DFT results

r2SCAN run on TiPdP (Pnma) finished: mean-field critical temperature = 235 K, Weiss constant θ = 235 K, width of the magnon spectrum = 270 meV
r2SCAN+U+rVV10 run on Rb2MnI2Cl4 (I4/mmm) finished: mean-field critical temperature = 826 K, Weiss constant θ = 826 K, width of the magnon spectrum = 285 meV
r2SCAN run on In5Fe2Hf4 (P2/m, monoclinic) finished: mean-field critical temperature = 630 K, Weiss constant θ = 630 K, width of the magnon spectrum = 718 meV
r2SCAN+U run on NiGdB5O10 (P2_1/c, monoclinic) finished: mean-field critical temperature = 3.7 K, Weiss constant θ = -2.1 K
r2SCAN+U run on Ba2MnNbO6 (C2/c) finished: mean-field critical temperature = 80 K, Weiss constant θ = 22 K, width of the magnon spectrum = 20 meV, maximum magnon velocity v_max = 7.0 km/s, min. magnon speed = 0.66 km/s
r2SCAN run on Pt3Pd2Rh3 (C2/m, monoclinic) finished: mean-field critical temperature = 418 K, Weiss constant θ = 359 K
r2SCAN+rVV10 run on C18H16CuNa2O16 (P-1, triclinic) finished: mean-field critical temperature = 0.20 K, Weiss constant θ = 0.20 K, width of the magnon spectrum = 0.21 meV
r2SCAN run on 6H-perovskite Ir2YBa3O9 finished: mean-field critical temperature = 34 K, Weiss constant θ = 34 K
r2SCAN run on Ti2PtZn (I4/mmm) finished: mean-field critical temperature = 334 K, width of the magnon spectrum = 476 meV
r2SCAN run on AlFeY3S7 (P6_3, hexagonal) finished: mean-field critical temperature = 306 K, Weiss constant θ = -311 K, maximum magnon velocity v_max = 19 km/s
r2SCAN run on AlCrV6 (Pm-3, cubic) finished: mean-field critical temperature = 841 K, Weiss constant θ = 841 K, width of the magnon spectrum = 376 meV
r2SCAN+rVV10 run on C14H10MnN6O4 (Cc, monoclinic) finished: mean-field critical temperature = 29 K, Weiss constant θ = -29 K, width of the magnon spectrum = 3.0 meV, maximum magnon velocity v_max = 2.1 km/s, min. magnon speed = 0.22 km/s